CoKRb$_2$H$_6$ (Fm$\bar{3}$m, #225) by PBEsol → volume of the unit cell (40 atoms) 570.2 Å³
TiZr$_4$N$_5$ (R$\bar{3}$m, #166) by PBEsol → volume of the unit cell (hexagonal axes) 339.6 Å³, number of formula units Z 3
Al$_3$Ba$_3$SiGe$_2$ (R32, #155) by r²SCAN → volume of the unit cell (hexagonal axes, 27 atoms) 761.5 Å³
AlRhLa$_3$ (C2/m, #12) by r²SCAN → volume of the unit cell (20 atoms) 577.0 Å³
InPd$_6$Sb (P4/mmm, #123) by PBEsol → volume of the unit cell (Z = 1) 125.6 Å³
Zr2SSeTe2 (P3m1) by PBE+D3(BJ) → volume of the unit cell 155.7 Å³, number of atoms in the cell 6
Cu2GeS2Se (Imm2) by PBEsol → volume of the unit cell 227.3 Å³, number of formula units Z 2
chalcopyrite InLiS$_2$ by r²SCAN → volume of the unit cell 365.3 Å³, number of atoms in the cell 16
Sc$_5$Si$_4$ (Pnma, #62) by r²SCAN → volume of the unit cell (36 atoms) 682.6 Å³, volume per atom 18.96 Å³
GeTeSe (I4$_1$/acd, #142) by r²SCAN+rVV10 → volume of the unit cell 2962 Å³, number of formula units Z 32
Zr$_2$CSn MAX phase (P6$_3$/mmc, #194) by PBE → volume of the unit cell 145.3 Å³, number of formula units Z 2, volume per atom 18.16 Å³
NiCo$_2$Ir (Pmm2, #25) by PET-OMat-S (machine-learned potential) → volume of the unit cell 47.69 Å³, number of atoms in the cell 4
CsYLuF7 (Amm2) by r²SCAN+D3(BJ) → volume of the unit cell (20 atoms) 343.0 Å³
SrOs2O6 (P-31m) by SevenNet-0 (machine-learned potential) → volume of the unit cell (9 atoms) 131.0 Å³
Ir$_{12}$VSc$_3$ (Im$\bar{3}$m, #229) by r²SCAN → volume of the unit cell 474.8 Å³, number of atoms in the cell 32
TiSnSr$_2$O$_6$ (P4/mmm, #123) by MACE-MPA-0 (machine-learned potential) → volume of the unit cell 130.1 Å³, number of formula units Z 1
Zr4C3N (R-3m) by MACE-MPA-0 (machine-learned potential) → volume of the unit cell (hexagonal axes, Z = 3) 310.6 Å³, volume per atom 12.94 Å³
Sc2PdZn (P4/mmm) by HSE06 → volume of the unit cell (Z = 1) 73.65 Å³
TiHf$_4$Ta$_3$Si$_8$ (Pmm2, #25) by PBE → volume of the unit cell (16 atoms) 269.5 Å³
Nb$_3$VN$_4$ (P$\bar{6}$m2, #187) by PET-OMAD-S (machine-learned potential) → volume of the unit cell (8 atoms) 81.09 Å³, volume per atom 10.14 Å³
In$_2$TeSe (P$\bar{6}$m2, #187) by rVV10 → volume of the unit cell 269.8 Å³, number of formula units Z 2
PbCs$_2$Ge (Ibca, #73) by r²SCAN → volume of the unit cell (64 atoms) 2815 Å³
Sr$_2$H$_3$Br (P$\bar{3}$m1, #164) by PET-OMat-S (machine-learned potential) → volume of the unit cell 110.3 Å³, number of formula units Z 1, volume per atom 18.39 Å³
Zn$_4$CdSTe$_4$ (Imm2, #44) by r²SCAN → volume of the unit cell (20 atoms) 556.0 Å³
W2MoSe3STe2 (Cm) by r²SCAN+D3(BJ) → volume of the unit cell (18 atoms) 390.2 Å³
Pb2SeTe (R-3m) by PBE → volume of the unit cell (hexagonal axes, 12 atoms) 395.4 Å³
rock-salt LaSe (Fm$\bar{3}$m, #225) by r²SCAN → volume of the unit cell (Z = 4) 227.7 Å³
AuCu$_{14}$As (Amm2, #38) by r²SCAN → volume of the unit cell (32 atoms) 392.0 Å³, volume per atom 12.25 Å³
ordered Sc$_{0.2}$Al$_{0.8}$N (Immm, #71) by PBEsol → volume of the unit cell (20 atoms) 178.7 Å³, volume per atom 8.935 Å³
SnGaCu$_2$La (P4/nmm, #129) by SevenNet-0 (machine-learned potential) → volume of the unit cell 200.8 Å³, number of formula units Z 2
AuCuPdSc (F$\bar{4}$3m, #216) by r²SCAN → volume of the unit cell (Z = 4) 257.1 Å³, volume per atom 16.07 Å³
Cd3HgZn2Te5Se (Cm) by HSEsol → volume of the unit cell 739.5 Å³, number of atoms in the cell 24